Task: estimate the DFT-HSE06 result for Hf2GaN in No. 160 (at p = 10 GPa).
Answer: theoretical band gap 0.00 eV

Q: What does r²SCAN+U give for MgMn2O4 in I41/amd (at 600 K)?
A: The frequency at which the normalised accumulated lattice thermal conductivity reaches 50% is 83 cm⁻¹ and the frequency at which the normalised accumulated lattice thermal conductivity reaches 90% is 304 cm⁻¹.